Formula & Space group & Case & Theory & Change in volume [%] \\
\hline
Fe2Ni9As & P4/mmm & at 5 GPa & DFT-PBEsol & -2.180 \\
NiRu₂Mo & P6̄m2, no. 187 & pressurized to 4.5 GPa & DFT (r2SCAN) & -1.562 \\